Simulation summary

| formula | space group | method | result |
|---|---|---|---|
| Cu4As2Se | P-6m2, #187 | r2SCAN | unit cell volume 128.5 Å³; number of atoms in the cell 7 |
| BaAm(PO4)2 | C2/c, #15 | r2SCAN | unit cell volume 620.2 Å³; number of formula units Z 4 |